Calculated properties

According to r²SCAN+rVV10, AuK$_2$Sb (Cmcm) has a distance to the convex hull of 0.0 meV per atom, a cohesive energy of 2.70 eV per atom, a theoretical density of 5.01 g cm⁻³ and a ΔE$_f$ with SOC of -0.576 eV per atom.
At the r²SCAN level, Ag$_2$Ca$_7$Pd$_2$ (Imm2) shows an unscreened Drude plasma energy of 3.23 eV, a minimum unscreened plasma energy over polarizations of 3.10 eV, a lowest bulk plasmon energy of 9.06 eV, a Q$_{LSP}$ (−ε′/ε″) at 633 nm of 1.4, a solar energy absorption of an opaque layer of 32 % and a T$_{lum}$ (film thickness 10 nm) of 51 %.
At the r²SCAN+U level, Al$_3$CrO$_8$Zn$_2$ (R$\bar{3}$m) shows a r2SCAN+U BTE phonon MFP at 50% thermal conductivity accumulation at 300 K of 131.9 nm and a four-phonon scattering fraction for heat-carrying modes at 300 K from the Boltzmann transport equation with r2SCAN+U of 2.7 %.
At the r²SCAN level, AgIn$_3$S$_8$Sn$_2$ (R3m) shows a mean Bader basin volume V$_{Bader}$ of Ag of 23.4 Å³, a mean Bader basin volume V$_{Bader}$ of In of 15.9 Å³, a mean Bader basin volume V$_{Bader}$ of Sn of 20.4 Å³ and a mean Bader basin volume V$_{Bader}$ of S of 27.8 Å³.
At the r²SCAN+U level, the (100) face of MgNiO$_3$ (Pnma) (2 O termination above Mg) shows an isotropic part of the surface stress tensor (positive for tension) of 0.0 N/m.
According to r²SCAN+U, CeNb$_2$O$_8$Rb$_3$ (P$\bar{3}$m1) has a closest Nb–O contact distance of 1.79 Å, a closest Ce–O contact distance of 2.39 Å and a closest Rb–O contact distance of 2.64 Å.
According to r²SCAN with HSE06 band edges, a Ca$_{\mathrm{Na}}$ center in Na$_2$O$_2$Pd (Immm) (remark: further charges may be stable) has a (1+/0) level relative to the valence band maximum of 1.93 eV and a (1+/0) level's depth below the conduction band minimum of 1.18 eV.
At the r²SCAN level, Cl$_2$F$_{12}$Sn$_7$ (P$\bar{6}$) shows a distance to the convex hull of 68 meV per atom, a cohesive energy of 3.89 eV per atom, a theoretical density of 5.10 g cm⁻³ and a ΔE$_f$ with SOC of -2.162 eV per atom.
According to r²SCAN, Pt3Ag4 (C2/m) has an ε$_1$ at 633 nm of -8.5 and an ε$_2$ at 633 nm of 18.
According to r²SCAN+rVV10, Ba$_2$Cu$_2$Se$_5$Th (C2/m) has a volume per atom of 26 Å³/atom.
At the HSE06 level, B$_3$Be$_3$F$_4$LiO$_9$Sr$_3$ (R3m) shows a calculated band gap E$_g$ of 6.8 eV.
At the r²SCAN+rVV10 with HSE06 band edges level, a H$_{\mathrm{i}}$ center in defect chalcopyrite Al$_2$CdTe$_4$ (at the allowed chemical potentials that minimize its formation energy) shows a formation energy for E$_F$ in the middle of the band gap of 1.73 eV.
According to DD-RSH-CAM, AlGaMgO$_4$ (Imma) has a calculated band gap E$_g$ of 7.6 eV.
According to r²SCAN + spin-orbit coupling, mobile holes (h⁺) in Se$_2$Te (P$\bar{3}$m1) (remark: The undoped crystal's own electrons and holes change the coefficient by 10 μV/K or more up to 10¹⁹ per cm³ at 300 K, up to 10²⁰ at 600 K and up to 10²⁰ at 900 K, and the second set's often at heavier doping and lower temperature too. Those values hang on the gap, and on giving electrons and holes the same relaxation time. r2SCAN usually makes a gap too narrow. HSE06 gives these bands a gap of 0.15 eV) has a maximum power factor per unit relaxation time (PF/τ) at 300 K of 32 ×10¹⁰ W/(m K² s), a maximum power factor per unit relaxation time (PF/τ) at 600 K of 110 ×10¹⁰ W/(m K² s) and a maximum power factor per unit relaxation time (PF/τ) at 900 K of 160 ×10¹⁰ W/(m K² s).
At the r²SCAN level, F$_3$N$_2$OSr$_6$ (C2/m) shows an elastic tensor component C$_{11}$ of 127 GPa, an elastic tensor component C$_{12}$ of 36.2 GPa, an elastic tensor component C$_{13}$ of 31.9 GPa, an elastic tensor component C$_{22}$ of 95.8 GPa, an elastic tensor component C$_{23}$ of 23.2 GPa and an elastic tensor component C$_{33}$ of 119 GPa.
According to r²SCAN, α′-Ag3In (Pm-3m) has a F$_{vib}$(50 K) of 16 meV per atom, a F$_{vib}$(100 K) of 9 meV per atom, a F$_{vib}$(200 K) of -22 meV per atom, a F$_{vib}$(298 K) of -64 meV per atom, a F$_{vib}$(600 K) of -239 meV per atom and a F$_{vib}$(1000 K) of -531 meV per atom.
According to r²SCAN+rVV10, Cl$_6$DyRbSn (P312) (remark: 4f levels left out) has a distance to the convex hull of 56 meV per atom, a theoretical density of 3.22 g cm⁻³ and a ΔE$_f$ with SOC of -2.106 eV per atom.
At the HSE06 level, a neutral Be$_{\mathrm{i}}$ center in beryllium oxide (BeO) (P6$_3$/m) (36 atoms/cell) shows a largest host-atom relaxation distance of 1.615 Å.
According to B1WC, a W$_{\mathrm{V}}$ center in dreyerite (bismuth vanadate) (1 out of 6) has a calculated widest DOS gap near the Fermi level E$_F$ of 2.915 eV, a calculated energy gap between occupied and unoccupied states of 0.000 eV, a total spin moment per cell of 1 μ_B and a maximum local spin moment of 0.431 μ_B.
According to PBEsol, gallium(III) sulfide (Ga$_2$S$_3$) (I4$_1$md) (+2% axial strain in the [001] direction) has a calculated lowest direct band-gap energy E$_{dir}$ of 2.369 eV. As measured, unstrained Ga2S3 (Cc) has a band gap of 3.2 eV.
At the r²SCAN+rVV10 level, Br$_4$InSc (C2/m) shows a distance to the convex hull of 50 meV per atom, a cohesive energy of 3.63 eV per atom and a theoretical density of 4.21 g cm⁻³.
According to r²SCAN, NbRhGe (Pnma) has a reflectivity (450 nm) of 52 %, a reflectivity (550 nm) of 55 %, a reflectivity (633 nm) of 58 % and a reflectivity (650 nm) of 58 %.
At the r²SCAN+DMFT at 600 K level, O$_8$SrV$_3$ (C2/m) shows a magnetic-ion contribution to the states at the poorer edge of the DMFT gap (0 if there is no gap or a wide band sets it) of 73 %.
According to r²SCAN+D3(BJ), Br$_6$Na$_2$Zr (Fm$\bar{3}$m) has a lowest optical phonon frequency at Γ (imaginary shown as negative) of -73.61 cm-1, a mean clamped-ion dielectric constant of 3.492, a n$_{avg}$ (long-wavelength limit, mean over directions) of 1.869 and a Δn (n$_e$ − n$_o$) of 0.000.
At the PET-OMAD-S+D3(BJ) (machine-learned potential) level, lithium zinc bromide (Li$_2$ZnBr$_4$) (P$\bar{4}$2m) shows a formation energy from the elements of -1.4 eV per atom.
According to PBEsol, TiRh (P4/mmm) has a density of states within about 0.2 eV of the Fermi energy of 1.215 states/eV per atom, a Fermi-surface average of v$_F$ of 3.579 10⁵ m/s, a polycrystalline shear modulus in the Voigt-Reuss-Hill approximation of 55.77 GPa, a Hill Young's modulus E$_H$ of 153.7 GPa, an elastic stiffness coefficient c$_{11}$ of 298.2 GPa and an elastic stiffness coefficient c$_{12}$ of 148.5 GPa.
At the r²SCAN level, GeSi (P2$_1$) (-2% axial strain in the [100] direction) shows a volume per atom of 19 Å³/atom.
At the TM level, Al2Si2O7 (C2/m) shows a formation energy from the elements of -2.9 eV per atom. When Al2Si2O7 (metakaolinite) is measured, the formation enthalpy is -3341 kJ/mol (298 K).
According to r²SCAN shifted to the HSE06 gap, cesium fluorosulfate (CsSO$_3$F) (P2$_1$/c) has a threshold energy for direct absorption of 1 per micrometer of 8.68 eV, a calculated onset energy in excess of the band gap E$_g$ of 1.25 eV, a threshold energy for direct absorption of 10 per micrometer of 9.67 eV, an α$_{dir}$(589 nm) of 0.00 per μm and an ideal solar cell efficiency for a 0.5 μm thick absorber with direct absorption only of 0.0 %.
According to r²SCAN, PdPtSr$_4$ (I4$_1$/amd) has a per-atom electron population of the occupied Pd(4d) states of 9.8, a mean energy of the filled palladium 4d states measured from the Fermi level of -2.81 eV, a per-atom electron population of the occupied Pt(5d) states of 9.6 and a mean energy of the filled platinum 5d states measured from the Fermi level of -2.91 eV.
At the PBEsol level, MoSiTc$_2$ (P4/mmm) shows a modulus of elasticity in shear of 85 GPa and a modulus of elasticity of 232 GPa.
At the HSE06 level, Ba2YMnO6 (Fm-3m) shows a calculated band gap in one spin channel of 4.46 eV.